Calculated properties

PBEsol run on Hf4ZnGaN2 (P-6m2) finished: conventional cell volume (Z = 1) = 121.4 Å³